Simulation summary

Task: estimate the r2SCAN result for a P–Ga defect pair (P_C–Ga_Si) in 4H-SiC.
Answer: lowest energy found relative to the nearest pair (charge 0, 3.61 Å apart) 0.11 eV

Task: estimate the r2SCAN result for a Sr–Ca defect pair (Sr_Zr–Ca_Zr) in m-ZrO2.
Answer: lowest energy found relative to the nearest pair (charge -4, 4.56 Å apart) -0.20 eV

Q: What does r2SCAN give for a vacancy–Al defect pair (V_O–Al_Hf) in monoclinic HfO2 (space group #14)?
A: The lowest energy found relative to the nearest pair (charge +1, 3.57 Å apart) is 0.99 eV, the lowest energy found relative to the nearest pair (charge +1, 3.73 Å apart) is 0.95 eV, the lowest energy found relative to the nearest pair (charge +1, 3.92 Å apart) is 0.81 eV, the lowest energy found relative to the nearest pair (charge +1, 4.28 Å apart) is 0.78 eV, the lowest energy found relative to the nearest pair (charge +1, 4.52 Å apart) is 0.88 eV and the lowest energy found relative to the nearest pair (charge +1, 4.77 Å apart) is 0.89 eV.